At the r2SCAN level, tetragonal Sc4RhAg3 [P4/mmm] shows a CIE L* of 66, a CIELAB a* of 8, a colour coordinate b* of 4 and a chroma C* of 9.

According to r2SCAN, tetragonal Rh2WO6 [P4_2/mnm] has a CIE L* of 70, a CIELAB a* of -5, a colour coordinate b* of 5 and a chroma C* of 7.

At the r2SCAN level, Sc2RuAl [P4/mmm] shows a CIE L* of 76, a CIELAB a* of 1, a colour coordinate b* of 0.00 and a chroma C* of 1.

According to r2SCAN, orthorhombic TbPdSn [Pnma] has a CIE L* of 71, a CIELAB a* of 4, a colour coordinate b* of 5 and a chroma C* of 7.

According to r2SCAN, PtIn3Ga [C2/m] has a CIE L* of 88, a CIELAB a* of 0.00, a colour coordinate b* of 0.00 and a chroma C* of 1.

According to r2SCAN, tetragonal TbFe2B2 [I4/mmm] has a CIE L* of 71, a CIELAB a* of 8, a colour coordinate b* of -1 and a chroma C* of 8.

According to r2SCAN+rVV10, monoclinic Sb2Se [P2/m] has a CIE L* of 89, a CIELAB a* of -1, a colour coordinate b* of -2 and a chroma C* of 3.

At the r2SCAN level, tetragonal ZnCrN2 [I-42d] shows a CIE L* of 61, a CIELAB a* of 2, a colour coordinate b* of 5 and a chroma C* of 5.

According to r2SCAN, orthorhombic ordered Sc3.5In1.5N [Cmmm] has a CIE L* of 74, a CIELAB a* of 3, a colour coordinate b* of -1 and a chroma C* of 3.

At the r2SCAN+rVV10 level, rhombohedral Y8SiTe3S3 [R-3m] shows a CIE L* of 67, a CIELAB a* of 2, a colour coordinate b* of 10 and a chroma C* of 10.

According to r2SCAN, hexagonal V4AlSiC2 [P-6m2] has a CIE L* of 73, a CIELAB a* of 3, a colour coordinate b* of -2 and a chroma C* of 4.

According to r2SCAN+rVV10, monoclinic Ba6AsSe2Cl3 [C2/m] has a CIE L* of 39, a CIELAB a* of -11, a colour coordinate b* of -7 and a chroma C* of 13.

At the r2SCAN level, cubic Ti4Rh7Si6 [Im-3m] shows a CIE L* of 78, a CIELAB a* of -3, a colour coordinate b* of 4 and a chroma C* of 4.

According to r2SCAN+rVV10, Cd2SnSiAs4 [I-42m] has a CIE L* of 65, a CIELAB a* of -1, a colour coordinate b* of -4 and a chroma C* of 4.

At the r2SCAN level, tetragonal Nb5B2Sb [I4/mcm] shows a CIE L* of 77, a CIELAB a* of 0.00, a colour coordinate b* of 5 and a chroma C* of 5.

According to r2SCAN, tetragonal Ti3Mo2In [P4/mmm] has a CIE L* of 78, a CIELAB a* of 1, a colour coordinate b* of 0.00 and a chroma C* of 1.

At the r2SCAN level, orthorhombic Hf3Zn11 [Immm] shows a CIE L* of 77, a CIELAB a* of -1, a colour coordinate b* of 7 and a chroma C* of 7.

At the r2SCAN level, trigonal Ba2Ni4InSn [P-3m1] shows a CIE L* of 76, a CIELAB a* of -3, a colour coordinate b* of 2 and a chroma C* of 3.

At the r2SCAN+rVV10 level, tetragonal AgAu2GaTe4 [I-42m] shows a CIE L* of 50, a CIELAB a* of -7, a colour coordinate b* of -9 and a chroma C* of 11.

At the r2SCAN level, trigonal Au2Ga3 [P-3m1] shows a CIE L* of 91, a CIELAB a* of 2, a colour coordinate b* of 1 and a chroma C* of 2.

At the r2SCAN level, Nb4Re [R-3m] shows a CIE L* of 81, a CIELAB a* of 2, a colour coordinate b* of -1 and a chroma C* of 2.

According to r2SCAN, tetragonal CaNb2Ga4 [I4/mmm] has a CIE L* of 74, a CIELAB a* of -2, a colour coordinate b* of 3 and a chroma C* of 4.

According to r2SCAN, RhIn2Sn [Cmcm] has a CIE L* of 82, a CIELAB a* of -2, a colour coordinate b* of 2 and a chroma C* of 3.

At the r2SCAN level, Ti2Pd3Ag [P4/mmm] shows a CIE L* of 72, a CIELAB a* of 2, a colour coordinate b* of 2 and a chroma C* of 3.